Calculated properties

crystal; symmetry; case; measured; theory; remark; result
ordered ScGa0.5Al0.5; Pmma; -; -; DFT (PBEsol); -; formation enthalpy -0.55 eV atom⁻¹
Ni4Sb4Ti3; I-42m; at a temperature of 300 K; -; DFT (r2SCAN); -; "cutoff frequency for 50% of the phonon heat transport in 100 nm grains 72 1/cm; cutoff frequency for 90% of the phonon heat transport in 100 nm grains 149 1/cm"
NaYRuH6; F-43m; Y vacancy; -; hybrid DFT (HSE06); further charges may be stable; "charge-state transition level (3+/2+) referenced to the VBM 0.18 eV; charge-state transition level (3+/2+) under the CBM 3.77 eV; charge-state transition level (2+/1+) referenced to the VBM 1.02 eV; charge-state transition level (2+/1+) under the CBM 2.92 eV; charge-state transition level (1+/1-) referenced to the VBM 1.50 eV; charge-state transition level (1+/1-) under the CBM 2.44 eV"
AsBi3Se2; C2/c; -; -; r2SCAN+SOC; -; electronic density of states near the Fermi level (within about 0.4 eV) 0.451 states/eV per atom
InNi2RuSc4; R-3m; -; -; DFT (r2SCAN); -; mean interband ε″ (800–2500 nm) 35
B-O5Ta2; -; Au in an interstitial position; -; r2SCAN with HSE06 band edges; further charges may be stable; 300 K emission peak width (FWHM) for capture of a CBM electron by the +3 charge state 0.73 eV
C4Hf2NbTi; P2/m; -; -; DFT (r2SCAN); metallic, and in good metals electrons carry most of the heat; "Pugh's ratio B/G 1.30; vl 7.43 km s⁻¹; speed of sound (transverse waves) 4.58 km s⁻¹; vm 5.05 km s⁻¹; Debye characteristic temperature 665 K; glass limit of κ_lat 1.8 W m⁻¹ K⁻¹"
L21 Co2NbSn; -; -; saturation moment per atom = 0.172 μB; DFT (r2SCAN); -; net magnetization 0.75 μB/atom